Computed values

formula	space group	functional	theoretical offset of the lowest direct bandgap above the fundamental bandgap with the GLLB-SC functional [eV]
Cs<sub>3</sub>Sb<sub>7</sub>	R3c	GLLB-SC	0.02